Simulation summary

With r²SCAN, we obtain for Sc8Ga2Sn (C2/m) a NN Sc–Ga separation of 2.79 Å and a NN Sc–Sn separation of 3.07 Å.
With r²SCAN, we obtain for TiNb2Sn (P42/mmc) a smallest niobium–niobium separation d_min of 2.63 Å, a smallest titanium–titanium separation d_min of 2.67 Å and a NN Nb–Sn separation of 2.94 Å.
With r²SCAN, we obtain for Mn2RhSe4 (Cm) a NN Rh–Se separation of 2.49 Å and a NN Mn–Se separation of 2.51 Å.
Calculations on Sc2RuIr (P4/mmm) with r²SCAN yield a NN Sc–Ir separation of 2.77 Å and a NN Sc–Ru separation of 2.77 Å.
With r²SCAN, we obtain for Pa3N4Se (P4/mmm) a NN Pa–N separation of 2.22 Å and a NN Pa–Se separation of 3.32 Å.
Calculations on RbLiInBr3 (P21/m) with r2SCAN+rVV10 yield a NN Li–Br separation of 2.47 Å, a NN In–Br separation of 2.94 Å and a NN Rb–Br separation of 3.37 Å.
With r²SCAN, we obtain for Pt3B (P6322) a NN Pt–B separation of 2.12 Å.
With r²SCAN, we obtain for Na3Zn2O4 (Pnnm) a NN Zn–O separation of 1.94 Å and a NN Na–O separation of 2.31 Å.
With r2SCAN+U, we obtain for Ac2CuCoO6 (C2/m) a NN Co–O separation of 1.89 Å, a NN Cu–O separation of 1.98 Å and a NN Ac–O separation of 2.68 Å.
Calculations on CaGe3 (R-3m) with r²SCAN yield a smallest germanium–germanium separation d_min of 2.61 Å and a NN Ca–Ge separation of 3.14 Å.
Calculations on FrNa2BS3 (Pmmn) with r2SCAN+rVV10 yield a NN B–S separation of 1.81 Å, a NN Na–S separation of 2.75 Å and a NN Fr–S separation of 3.57 Å.
Calculations on Ca2Cu3 (Immm) with r²SCAN yield a smallest copper–copper separation d_min of 2.50 Å and a NN Ca–Cu separation of 3.05 Å.
Calculations on Ca3LaSb3 (P213) with r2SCAN+rVV10 yield a NN Ca–Sb separation of 3.15 Å and a NN La–Sb separation of 3.18 Å.
Calculations on ScZrGa3 (Cmcm) with r²SCAN yield a smallest gallium–gallium separation d_min of 2.43 Å, a NN Zr–Ga separation of 2.85 Å and a NN Sc–Ga separation of 2.94 Å.
With r²SCAN, we obtain for Hf4NiPt3 (Pm) a NN Hf–Ni separation of 2.67 Å and a NN Hf–Pt separation of 2.70 Å.
Calculations on NdZn3 (Pnma) with r²SCAN yield a smallest zinc–zinc separation d_min of 2.54 Å and a NN Nd–Zn separation of 3.05 Å.
With r2SCAN+rVV10, we obtain for RbAg3ZrSe4 (P-43m) a NN Zr–Se separation of 2.52 Å, a NN Ag–Se separation of 2.74 Å and a NN Rb–Se separation of 3.13 Å.
With r2SCAN+rVV10, we obtain for KGePo3 (P-1) a NN Ge–Po separation of 2.67 Å and a NN K–Po separation of 3.56 Å.
With r²SCAN, we obtain for YAg5Zn7 (Imm2) a smallest zinc–zinc separation d_min of 2.58 Å, a NN Ag–Zn separation of 2.62 Å and a NN Y–Zn separation of 3.12 Å.
Calculations on K2CdSbH (P21/m) with r2SCAN+rVV10 yield a NN Cd–H separation of 1.92 Å, a NN Cd–Sb separation of 2.88 Å and a NN K–H separation of 2.97 Å.
With r²SCAN, we obtain for Am6VO12 (R-3) a NN V–O separation of 1.95 Å and a NN Am–O separation of 2.22 Å.
With r2SCAN+rVV10, we obtain for C5H2BrI2N (Pnma) a NN C–H separation of 1.08 Å, a NN C–N separation of 1.33 Å, a smallest carbon–carbon separation d_min of 1.39 Å, a NN C–Br separation of 1.88 Å and a NN C–I separation of 2.09 Å.
With r2SCAN+rVV10, we obtain for Rb2KIrBr6 (Fm-3m) a NN Ir–Br separation of 2.48 Å, a NN K–Br separation of 3.01 Å and a NN Rb–Br separation of 3.89 Å.
With r²SCAN, we obtain for CaCm2H8 (Immm) a smallest hydrogen–hydrogen separation d_min of 2.21 Å, a NN Ca–H separation of 2.25 Å and a nearest-neighbour distance d(Cm–H) of 2.26 Å.